Simulation summary

elpasolite Cl6Cs2KSc in Fm-3m, cubic | r2SCAN0 | volume of the conventional unit cell: 1293 Å³ | number of formula units Z: 4 | volume per atom: 32.33 Å³
tin molybdenum sulfide SnMoS4 in P-6m2, hexagonal | PBE+D3(BJ) | conventional cell volume: 116.6 Å³ | number of formula units Z: 1
BiGa2Ir4Nb4Sb in I-4, tetragonal | CHGNet 0.3.0 (machine-learned potential) | cell volume V: 468.8 Å³ | number of atoms in the cell: 24
indium aluminum arsenide In3AlAs4 in Pmm2, orthorhombic | r2SCAN | conventional cell volume: 215.4 Å³ | number of atoms in the cell: 8 | volume per atom: 26.93 Å³